Computed values

When electrons as charge carriers in Zr3Ba2O8 [C2/m] is calculated with HSE06 + spin-orbit coupling, the thermoelectric power at room temperature and a carrier density of 1e+18 cm⁻³ is -576 uV/K, the thermoelectric power at room temperature and a carrier density of 1e+19 cm⁻³ is -378 uV/K, the thermoelectric power at room temperature and a carrier density of 1e+20 cm⁻³ is -186 uV/K and the thermoelectric power at room temperature and a carrier density of 1e+21 cm⁻³ is -71 uV/K. When Al2Au6Ag [C2/m] is calculated with r2SCAN, the minimum Au–Al interatomic distance is 2.52 Å and the minimum Ag–Au interatomic distance is 2.84 Å. We ran r2SCAN on PdRhTiGe [I-4m2] and found that its mean interband ε″ (800–2500 nm) is 30. When InZrPt2 [P6_3/mmc] is calculated with r2SCAN, the real dielectric function ε1(633 nm) is 9.6 and the imaginary part of the dielectric constant at a wavelength of 633 nm is 9.0.